First-principles data

At the r2SCAN level, IrGeP (Pmn2$_1$) (remark: without LO-TO splitting) shows an ω$_{max}$(Γ) of 457 cm^-1. At the r2SCAN+rVV10 level, Cs$_2$(C$_6$HO$_4$Cl$_2$)$_2$(C$_6$H$_2$O$_4$Cl$_2$)·6H$_2$O (P$\bar{1}$) shows a 44 component of the elastic stiffness tensor in Voigt notation of 6.5 GPa, a 55 component of the elastic stiffness tensor in Voigt notation of 8.3 GPa, a 66 component of the elastic stiffness tensor in Voigt notation of 14.7 GPa, a 14 component of the elastic stiffness tensor in Voigt notation of 0.0 GPa, a 15 component of the elastic stiffness tensor in Voigt notation of 9.1 GPa and a 16 component of the elastic stiffness tensor in Voigt notation of -1.3 GPa.